- La3RhO7 (Cmcm): DFT-r2SCAN conventional cell volume (44 atoms) 632.0 Å³, volume per atom 14.36 Å³
- Mg2Si (Fm-3m): DFT-PBE conventional cell volume (12 atoms) 257.6 Å³
- BaMgAlSn2 (I-4m2): DFT-PBEsol conventional cell volume (Z = 2) 275.3 Å³
- ScTaMnCo (P4mm): PET-OMat-S (machine-learned potential) conventional cell volume 59.36 Å³, number of formula units Z 1
- Mg3La2Pd2 (C2/m): DFT-r2SCAN conventional cell volume 334.6 Å³, number of formula units Z 2
- Ta2NbN3 (Imm2): DFT-PBEsol conventional cell volume (Z = 4) 269.9 Å³
- EuPtAs (I4_1md): DFT-r2SCAN conventional cell volume (12 atoms) 266.3 Å³, volume per atom 22.19 Å³
- YZn2AlGa (Pma2): DFT-PBEsol conventional cell volume 354.5 Å³, number of formula units Z 4, volume per atom 17.72 Å³